Computed values

Within HSE06 + spin-orbit coupling, mobile electrons in Sr$_{2}$P$_{2}$S$_{6}$ (P2$_{1}$/c) is found to have a thermopower at 900 K for a doping level of 1e+18 cm⁻³ of -743 μV/K, a thermopower at 900 K for a doping level of 1e+19 cm⁻³ of -545 μV/K, a thermopower at 900 K for a doping level of 1e+20 cm⁻³ of -348 μV/K and a thermopower at 900 K for a doping level of 1e+21 cm⁻³ of -159 μV/K.

Within r2SCAN + spin-orbit coupling, mobile electrons in inverse spinel Mg$_{2}$SnO$_{4}$ (Imma) is found to have a thermopower at 900 K for a doping level of 1e+18 cm⁻³ of -495 μV/K, a thermopower at 900 K for a doping level of 1e+19 cm⁻³ of -299 μV/K and a thermopower at 900 K for a doping level of 1e+20 cm⁻³ of -126 μV/K.

Within HSE06 + spin-orbit coupling, mobile electrons in BaMg$_{2}$Pb$_{2}$ (P4/nmm) is found to have a thermopower at 900 K for a doping level of 1e+18 cm⁻³ of -45 μV/K, a thermopower at 900 K for a doping level of 1e+19 cm⁻³ of -45 μV/K and a thermopower at 900 K for a doping level of 1e+20 cm⁻³ of -42 μV/K.

Within hybrid DFT (HSE06), holes in TlNdS2 (R-3m) is found to have a thermopower at 900 K for a doping level of 1e+18 cm⁻³ of 506 μV/K, a thermopower at 900 K for a doping level of 1e+19 cm⁻³ of 311 μV/K and a thermopower at 900 K for a doping level of 1e+20 cm⁻³ of 140 μV/K.

Within HSE06 + spin-orbit coupling, electrons in nevskite (BiSe) (P-3m1) is found to have a thermopower at 900 K for a doping level of 1e+18 cm⁻³ of -45 μV/K, a thermopower at 900 K for a doping level of 1e+19 cm⁻³ of -47 μV/K, a thermopower at 900 K for a doping level of 1e+20 cm⁻³ of -64 μV/K and a thermopower at 900 K for a doping level of 1e+21 cm⁻³ of -55 μV/K.

Free holes in Ba$_{2}$Sr$_{2}$P$_{2}$O (I4/mmm) was studied in HSE06 + spin-orbit coupling, where its thermopower at 900 K for a doping level of 1e+18 cm⁻³ equals 646 μV/K, its thermopower at 900 K for a doping level of 1e+19 cm⁻³ equals 453 μV/K, its thermopower at 900 K for a doping level of 1e+20 cm⁻³ equals 269 μV/K and its thermopower at 900 K for a doping level of 1e+21 cm⁻³ equals 140 μV/K.

Within r2SCAN + spin-orbit coupling, electrons in CuAl3P2Se2 (P-4m2) (remark: The undoped crystal's own electrons and holes change the coefficient by 10 μV/K or more up to 10¹⁸ per cm³ at 900 K, and the second set's often at heavier doping and lower temperature too. Those values hang on the gap, and on giving electrons and holes the same relaxation time. r2SCAN usually makes a gap too narrow. HSE06 gives these bands a gap of 1.87 eV) is found to have a thermopower at 900 K for a doping level of 1e+18 cm⁻³ of -610 μV/K, a thermopower at 900 K for a doping level of 1e+19 cm⁻³ of -428 μV/K, a thermopower at 900 K for a doping level of 1e+20 cm⁻³ of -236 μV/K and a thermopower at 900 K for a doping level of 1e+21 cm⁻³ of -86 μV/K.

Electrons in YScO3 (P63/mmc) was studied in r2SCAN + spin-orbit coupling, where its thermopower at 900 K for a doping level of 1e+18 cm⁻³ equals -729 μV/K, its thermopower at 900 K for a doping level of 1e+19 cm⁻³ equals -531 μV/K, its thermopower at 900 K for a doping level of 1e+20 cm⁻³ equals -332 μV/K and its thermopower at 900 K for a doping level of 1e+21 cm⁻³ equals -137 μV/K.

Electrons in Ta9VO25 (I-4) was studied in HSE06 + spin-orbit coupling, where its thermopower at 900 K for a doping level of 1e+18 cm⁻³ equals -681 μV/K, its thermopower at 900 K for a doping level of 1e+19 cm⁻³ equals -483 μV/K, its thermopower at 900 K for a doping level of 1e+20 cm⁻³ equals -284 μV/K and its thermopower at 900 K for a doping level of 1e+21 cm⁻³ equals -97 μV/K.

Within HSE06 + spin-orbit coupling, electrons in Ba2ScTaS6 (P21/c) is found to have a thermopower at 900 K for a doping level of 1e+18 cm⁻³ of -694 μV/K, a thermopower at 900 K for a doping level of 1e+19 cm⁻³ of -496 μV/K, a thermopower at 900 K for a doping level of 1e+20 cm⁻³ of -299 μV/K and a thermopower at 900 K for a doping level of 1e+21 cm⁻³ of -111 μV/K.

Within r2SCAN + spin-orbit coupling, mobile electrons in wurtzite BeO is found to have a thermopower at 900 K for a doping level of 1e+18 cm⁻³ of -570 μV/K, a thermopower at 900 K for a doping level of 1e+19 cm⁻³ of -373 μV/K and a thermopower at 900 K for a doping level of 1e+20 cm⁻³ of -186 μV/K.

Mobile electrons in LiMoS$_{2}$ (P$\bar{1}$) was studied in r2SCAN + spin-orbit coupling (remark: The undoped crystal's own electrons and holes change the coefficient by 10 μV/K or more up to 10¹⁸ per cm³ at 900 K, and the second set's often at heavier doping and lower temperature too. Those values hang on the gap, and on giving electrons and holes the same relaxation time. r2SCAN usually makes a gap too narrow. HSE06 gives these bands a gap of 1.59 eV), where its thermopower at 900 K for a doping level of 1e+18 cm⁻³ equals -529 μV/K, its thermopower at 900 K for a doping level of 1e+19 cm⁻³ equals -563 μV/K, its thermopower at 900 K for a doping level of 1e+20 cm⁻³ equals -371 μV/K and its thermopower at 900 K for a doping level of 1e+21 cm⁻³ equals -176 μV/K.

Mobile electrons in rock salt MgS was studied in r2SCAN + spin-orbit coupling, where its thermopower at 900 K for a doping level of 1e+18 cm⁻³ equals -604 μV/K, its thermopower at 900 K for a doping level of 1e+19 cm⁻³ equals -406 μV/K, its thermopower at 900 K for a doping level of 1e+20 cm⁻³ equals -216 μV/K and its thermopower at 900 K for a doping level of 1e+21 cm⁻³ equals -74 μV/K.

Within r2SCAN + spin-orbit coupling, holes in CaSeO3 (P21/c) is found to have a thermopower at 900 K for a doping level of 1e+18 cm⁻³ of 833 μV/K, a thermopower at 900 K for a doping level of 1e+19 cm⁻³ of 635 μV/K, a thermopower at 900 K for a doping level of 1e+20 cm⁻³ of 436 μV/K and a thermopower at 900 K for a doping level of 1e+21 cm⁻³ of 235 μV/K.

Electrons in Na2OsO4 (P-62m) was studied in r2SCAN + spin-orbit coupling (remark: The undoped crystal's own electrons and holes change the coefficient by 10 μV/K or more up to 10¹⁸ per cm³ at 300 K, up to 10²⁰ at 600 K and up to 10²¹ at 900 K, and the second set's often at heavier doping and lower temperature too. Those values, of which some even have their sign reversed, hang on the gap, and on giving electrons and holes the same relaxation time. r2SCAN usually makes a gap too narrow. HSE06 gives these bands a gap of 1.79 eV; The electrons are so heavy that they may hop rather than move in bands, which the calculation assumes), where its thermopower at 900 K for a doping level of 1e+18 cm⁻³ equals 385 μV/K, its thermopower at 900 K for a doping level of 1e+19 cm⁻³ equals 384 μV/K, its thermopower at 900 K for a doping level of 1e+20 cm⁻³ equals 348 μV/K and its thermopower at 900 K for a doping level of 1e+21 cm⁻³ equals -171 μV/K.

Within HSE06 + spin-orbit coupling, holes in PbBrCl (Pnma) is found to have a thermopower at 900 K for a doping level of 1e+18 cm⁻³ of 779 μV/K, a thermopower at 900 K for a doping level of 1e+19 cm⁻³ of 580 μV/K, a thermopower at 900 K for a doping level of 1e+20 cm⁻³ of 383 μV/K and a thermopower at 900 K for a doping level of 1e+21 cm⁻³ of 190 μV/K.

Free holes in KAs$_{4}$O$_{6}$(N$_{3}$) (P6/mmm) was studied in r2SCAN + spin-orbit coupling, where its thermopower at 900 K for a doping level of 1e+18 cm⁻³ equals 774 μV/K, its thermopower at 900 K for a doping level of 1e+19 cm⁻³ equals 576 μV/K, its thermopower at 900 K for a doping level of 1e+20 cm⁻³ equals 377 μV/K and its thermopower at 900 K for a doping level of 1e+21 cm⁻³ equals 175 μV/K.

Within HSE06 + spin-orbit coupling, free holes in Al$_{3}$O$_{3}$N (Pnma) is found to have a thermopower at 900 K for a doping level of 1e+18 cm⁻³ of 763 μV/K, a thermopower at 900 K for a doping level of 1e+19 cm⁻³ of 565 μV/K, a thermopower at 900 K for a doping level of 1e+20 cm⁻³ of 368 μV/K and a thermopower at 900 K for a doping level of 1e+21 cm⁻³ of 180 μV/K.

Free holes in ZrCu$_{2}$P$_{2}$ (P$\bar{3}$m1) was studied in r2SCAN + spin-orbit coupling (remark: The undoped crystal's own electrons and holes change the coefficient by 10 μV/K or more up to 10²¹ per cm³ at 300 K, up to 10²¹ at 600 K and up to 10²¹ at 900 K, and the second set's often at heavier doping and lower temperature too. Those values, of which some even have their sign reversed, hang on the overlap, and on giving electrons and holes the same relaxation time. r2SCAN can close a real gap. HSE06 gives these bands no gap), where its thermopower at 900 K for a doping level of 1e+18 cm⁻³ equals -3 μV/K, its thermopower at 900 K for a doping level of 1e+19 cm⁻³ equals -3 μV/K, its thermopower at 900 K for a doping level of 1e+20 cm⁻³ equals -2 μV/K and its thermopower at 900 K for a doping level of 1e+21 cm⁻³ equals 11 μV/K.

Within r2SCAN + spin-orbit coupling, mobile electrons in BaSrNF (R3m) is found to have a thermopower at 900 K for a doping level of 1e+18 cm⁻³ of -714 μV/K, a thermopower at 900 K for a doping level of 1e+19 cm⁻³ of -516 μV/K, a thermopower at 900 K for a doping level of 1e+20 cm⁻³ of -321 μV/K and a thermopower at 900 K for a doping level of 1e+21 cm⁻³ of -147 μV/K.

Free holes in Al$_{8}$C$_{3}$N$_{4}$ (R$\bar{3}$m) was studied in r2SCAN + spin-orbit coupling (remark: The undoped crystal's own electrons and holes change the coefficient by 10 μV/K or more up to 10²¹ per cm³ at 300 K, up to 10²¹ at 600 K and up to 10²¹ at 900 K, and the second set's often at heavier doping and lower temperature too. Those values, of which some even have their sign reversed, hang on the overlap, and on giving electrons and holes the same relaxation time. r2SCAN can close a real gap. HSE06 gives these bands no gap), where its thermopower at 900 K for a doping level of 1e+18 cm⁻³ equals -3 μV/K, its thermopower at 900 K for a doping level of 1e+19 cm⁻³ equals -3 μV/K, its thermopower at 900 K for a doping level of 1e+20 cm⁻³ equals -3 μV/K and its thermopower at 900 K for a doping level of 1e+21 cm⁻³ equals -2 μV/K.

Within r2SCAN + spin-orbit coupling, free holes in DyAlO$_{3}$ (Pnma) is found to have a thermopower at 900 K for a doping level of 1e+18 cm⁻³ of 850 μV/K, a thermopower at 900 K for a doping level of 1e+19 cm⁻³ of 652 μV/K, a thermopower at 900 K for a doping level of 1e+20 cm⁻³ of 454 μV/K and a thermopower at 900 K for a doping level of 1e+21 cm⁻³ of 261 μV/K.

Within r2SCAN + spin-orbit coupling, mobile electrons in BaSr$_{2}$CaSb$_{2}$O (I4mm) is found to have a thermopower at 900 K for a doping level of 1e+18 cm⁻³ of -496 μV/K, a thermopower at 900 K for a doping level of 1e+19 cm⁻³ of -304 μV/K and a thermopower at 900 K for a doping level of 1e+20 cm⁻³ of -134 μV/K.

Within HSE06 + spin-orbit coupling, holes in Zn(NH3)CO3 (Pna21) (remark: The holes are so heavy that they may hop rather than move in bands, which the calculation assumes) is found to have a thermopower at 900 K for a doping level of 1e+18 cm⁻³ of 821 μV/K, a thermopower at 900 K for a doping level of 1e+19 cm⁻³ of 623 μV/K, a thermopower at 900 K for a doping level of 1e+20 cm⁻³ of 424 μV/K and a thermopower at 900 K for a doping level of 1e+21 cm⁻³ of 226 μV/K.

Holes in the valence band of BaNbF7 (P21/m, no. 11) was studied in HSE06 + spin-orbit coupling (remark: The holes are so heavy that they may hop rather than move in bands, which the calculation assumes), where its thermopower at 900 K for a doping level of 1e+18 cm⁻³ equals 872 μV/K, its thermopower at 900 K for a doping level of 1e+19 cm⁻³ equals 674 μV/K, its thermopower at 900 K for a doping level of 1e+20 cm⁻³ equals 475 μV/K and its thermopower at 900 K for a doping level of 1e+21 cm⁻³ equals 277 μV/K.

Within HSE06 + spin-orbit coupling, holes in ZnCN2 (I-42d) is found to have a thermopower at 900 K for a doping level of 1e+18 cm⁻³ of 820 μV/K, a thermopower at 900 K for a doping level of 1e+19 cm⁻³ of 621 μV/K, a thermopower at 900 K for a doping level of 1e+20 cm⁻³ of 423 μV/K and a thermopower at 900 K for a doping level of 1e+21 cm⁻³ of 226 μV/K.

Free holes in CsNdO$_{2}$ (P6$_{3}$/mmc) was studied in r2SCAN + spin-orbit coupling, where its thermopower at 900 K for a doping level of 1e+18 cm⁻³ equals 899 μV/K, its thermopower at 900 K for a doping level of 1e+19 cm⁻³ equals 701 μV/K, its thermopower at 900 K for a doping level of 1e+20 cm⁻³ equals 503 μV/K and its thermopower at 900 K for a doping level of 1e+21 cm⁻³ equals 307 μV/K.

Within HSE06 + spin-orbit coupling, electrons in rock-salt KBr (Fm-3m) is found to have a thermopower at 900 K for a doping level of 1e+18 cm⁻³ of -512 μV/K, a thermopower at 900 K for a doping level of 1e+19 cm⁻³ of -316 μV/K and a thermopower at 900 K for a doping level of 1e+20 cm⁻³ of -138 μV/K.

Holes in InTa3O9 (P21/m) was studied in r2SCAN + spin-orbit coupling, where its thermopower at 900 K for a doping level of 1e+18 cm⁻³ equals 846 μV/K, its thermopower at 900 K for a doping level of 1e+19 cm⁻³ equals 648 μV/K, its thermopower at 900 K for a doping level of 1e+20 cm⁻³ equals 449 μV/K and its thermopower at 900 K for a doping level of 1e+21 cm⁻³ equals 252 μV/K.

Free holes in Ba$_{2}$Ti$_{6}$O$_{11}$N$_{2}$ (Cm) was studied in r2SCAN + spin-orbit coupling, where its thermopower at 900 K for a doping level of 1e+18 cm⁻³ equals 755 μV/K, its thermopower at 900 K for a doping level of 1e+19 cm⁻³ equals 557 μV/K, its thermopower at 900 K for a doping level of 1e+20 cm⁻³ equals 358 μV/K and its thermopower at 900 K for a doping level of 1e+21 cm⁻³ equals 154 μV/K.

Within r2SCAN + spin-orbit coupling, free holes in Ba$_{2}$BiAlO$_{6}$ (Fm$\bar{3}$m) (remark: The undoped crystal's own electrons and holes change the coefficient by 10 μV/K or more up to 10¹⁸ per cm³ at 300 K, up to 10²⁰ at 600 K and up to 10²⁰ at 900 K, and the second set's often at heavier doping and lower temperature too. Those values, of which some even have their sign reversed, hang on the gap, and on giving electrons and holes the same relaxation time. r2SCAN usually makes a gap too narrow. HSE06 gives these bands a gap of 1.24 eV) is found to have a thermopower at 900 K for a doping level of 1e+18 cm⁻³ of -122 μV/K, a thermopower at 900 K for a doping level of 1e+19 cm⁻³ of -97 μV/K, a thermopower at 900 K for a doping level of 1e+20 cm⁻³ of 248 μV/K and a thermopower at 900 K for a doping level of 1e+21 cm⁻³ of 243 μV/K.

Within HSE06 + spin-orbit coupling, free holes in SrCaSb (I4/mmm) is found to have a thermopower at 900 K for a doping level of 1e+18 cm⁻³ of -311 μV/K, a thermopower at 900 K for a doping level of 1e+19 cm⁻³ of -175 μV/K, a thermopower at 900 K for a doping level of 1e+20 cm⁻³ of 304 μV/K and a thermopower at 900 K for a doping level of 1e+21 cm⁻³ of 150 μV/K.